{"formula": "(013)-oriented TaVW surface", "sg": "No. 74", "xc": "DFT-r2SCAN", "surface energy [J/m²]": 3.32}
{"formula": "Sr2PbO4-type Cd2SnO4", "case": "biaxial ε_∥ = +1.2%, (100) plane", "xc": "DD-r²SCANH", "calculated smallest direct gap [eV]": 2.800}